We ran r2SCAN+rVV10 on C18H30O2 (No. 2) and found that its minimum C–H interatomic distance is 1.08 Å, its minimum C–O interatomic distance is 1.37 Å and its nearest-neighbour C–C distance is 1.39 Å. When L21 Ni2ZnGe is calculated with DFT-r2SCAN, the ħω_p is 7.0 eV, the RMS Fermi speed is 0.71 ×10⁶ m/s, the total DOS at the Fermi level (both spins) is 0.44 per eV per atom, the λ is 0.61, the λtr is 0.75 and the phonon energy ħω where cumulative λtr(ω) reaches λtr/2 is 9.9 meV.